Calculated properties

r2SCAN+rVV10 shifted to the HSE06 gap run on C8H18Cu3N12O6S2 (P-1) finished: index of refraction at 34° to the b-axis for a wavelength of 589 nm = 1.61, n(589 nm) at 40° from the a axis = 1.70, refractive index at 589 nm at 43° to the c axis = 2.01
r2SCAN+rVV10 shifted to the HSE06 gap run on CsRbAg2HfSe4 (P2) finished: index of refraction at 589 nm almost perpendicular to the ab-plane = 2.38, RI at 589 nm (along b) = 2.41, n(589 nm) at 8° from the a axis = 2.42
HSE06 run on WAlGe (I4mm) finished: B_0 = 187 GPa
r2SCAN+D4 run on Li2ZrS3 (C2/m) finished: formation enthalpy = -1.7 eV atom⁻¹
r2SCAN+rVV10 run on In2S3 (Cmc21), at 300 K finished: lattice thermal conductivity along the a axis within a single 100 nm grain = 2.9 W/mK, intragranular κ_lat along the b axis (grain size 100 nm) = 0.53 W/mK, κ_L ∥ c (within one 100 nm grain) = 2.6 W/mK
DD-PBE0 run on Na3Ba3PBi2 (P31m), neutral interstitial P, 27-atom cell finished: M_tot per cell = 1 μ_B, largest atomic spin magnetic moment = 0.111 μ_B
r2SCAN+rVV10 run on Na2MnGe2Se6 (I4/mcm) finished: conduction-band effective mass = 0.73 m_e
r2SCAN run on Y2NpPuO8 (Pmmm) finished: theoretical E_g^dir = 0.38 eV, bandgap calculated with spin–orbit coupling (SOC) = 0.05 eV
r2SCAN run on ZrCrCo4 (F-43m) finished: V_zz(Zr) = 0.00 ×10²¹ V/m², V_zz(Cr) = 0.00 ×10²¹ V/m², V_zz(Co) = -1.64 ×10²¹ V/m², Co-site field-gradient asymmetry parameter = 0.00, magnitude of e²qQ/h at the Co site = 16.7 MHz, highest pure quadrupole resonance frequency of cobalt = 3.57 MHz
r2SCAN+U run on MnInF5 (C2/c) finished: n(F 2p) per atom summed over filled states = 5.6, normalized first moment of the occupied F 2p projected density of states about the VBM = -4.11 eV
r2SCAN run on Ce6Pt11In14 (C2/m) finished: magnetic moment per atom = 0.2 Bohr magnetons per atom
SevenNet-0 (machine-learned potential) run on MnVFeSi (I-4m2), 3 + 3 superlattice finished: B_0 = 184 GPa
r2SCAN+rVV10 run on AgAuTe2Se2 (P2/c) finished: Fermi-level density of states = 0.050 per eV per atom
r2SCAN+rVV10 run on Y2Te2Se (Ibam) finished: distance to the convex hull = 88 meV/atom, cohesive energy (E_coh) = 5.05 eV atom⁻¹, mass density = 5.58 g/cm³, DFT+SOC formation energy = -1.759 eV atom⁻¹
r2SCAN+rVV10 run on Ag2Sn3Br8 (C2/m) finished: n(Ag 4d) per atom summed over filled states = 9.9, normalized first moment of the occupied Ag 4d projected density of states about the VBM = -2.77 eV, n(Sn 5s) per atom summed over filled states = 2.0, normalized first moment of the occupied Sn 5s projected density of states about the VBM = -5.10 eV, n(Sn 5p) per atom summed over filled states = 1.4, n(Br 4p) per atom summed over filled states = 5.4
r2SCAN+rVV10 run on ZrMo2(100) (Fd-3m)/MgSb2O6(001) (P42/mnm), fit 2 (remark: this method failed a lab check: work of separation) finished: interfacial work of separation = 5.00 J/m2
r2SCAN run on Sc3SiN2 (P63/mmc) (remark: metallic, and in good metals electrons carry most of the heat) finished: K/μ = 1.34, longitudinal speed of sound = 8.93 km s⁻¹, shear wave velocity = 5.46 km s⁻¹, average acoustic velocity = 6.03 km s⁻¹, Debye characteristic temperature = 748 K, minimum lattice thermal conductivity = 1.9 W/mK
r2SCAN+rVV10 shifted to the HSE06 gap run on Ca3HgBr8 (R-3m) finished: direct absorption onset at α = 1 μm⁻¹ = 3.27 eV, theoretical absorption onset relative to the band gap = 0.44 eV, direct absorption onset at α = 10 μm⁻¹ = 4.14 eV, direct absorption coefficient at 589 nm = 0.00 per μm, ideal solar cell efficiency η (thickness L = 0.5 μm, direct absorption) = 2.7 %
r2SCAN shifted to the HSE06 gap run on K2RuONCl5 (Pnma) finished: refractive index for 589 nm light polarised parallel to the a-axis = 1.98, RI at 589 nm (along b) = 1.83, refractive index for 589 nm light polarised parallel to the c-axis = 1.99 [experiment: refractive index = 1.745 (least principal value)]
HSE06 run on Sr2VN3 (C2/c) finished: theoretical bandgap energy = 2.5 eV
HSE06 run on ZnAlON(120) surface (Pca21), Zn0.5O0.5 (out of ZnAlON) termination above Zn0.5AlO0.5N (out of ZnAlON) and ZnAlON, from the bulk band edges finished: surface ionization energy = 6.8 eV
r2SCAN run on alpha-NaHg finished: L* (CIELAB colour) = 84, a* = 8, colour coordinate b* = 40, C* = 41
PBEsol run on CoRhAg2Te8 (C2/m) finished: B_0 = 43 GPa
r2SCAN+rVV10 with HSE06 band edges run on CuC2N3 (copper(I) dicyanamide) (Cmcm), Cd dopant on a Cu site finished: number of unpaired electrons in the +1 charge state = 0.00, number of unpaired electrons in the 0 charge state = 1, number of unpaired electrons in the -1 charge state = 0.00